Calculated properties

Q: What does DFT-r2SCAN give for Bi4Ti9O18 (P-1)?
A: The unit cell volume (Z = 2) is 1008 Å³.

Q: What does DFT-r2SCAN give for the Hf-Mn-Cu compound Hf2MnCu (P4/mmm)?
A: The unit cell volume (Z = 1) is 69.20 Å³ and the volume per atom is 17.30 Å³.